DFT results

CsSrYCl6 (P312)
functional: r2SCAN+rVV10
energy above hull: 62 meV/atom
cohesive energy: 4.35 eV/atom
density: 2.63 g/cm³

ordered In0.25Al0.75P0.5Sb0.5 (Cm)
functional: DFT-PBEsol
electron effective mass: 0.23 electron masses

R-3m Bi2Te2Se(0001) on R-3m Ge4As2Te7(0001)
functional: r2SCAN+rVV10
work of separation: 0.324 J/m²
shortest distance across: 3.92 Å
interface dipole: -0.0613 eV

Rb2Li2HfSe4 (C2/m)
functional: r2SCAN with spin–orbit coupling
valence spin splitting: 0.00 meV
valence spin splitting coefficient α: 0.00 eV Å
conduction spin splitting: 0.00 meV
conduction spin splitting coefficient α: 0.00 eV Å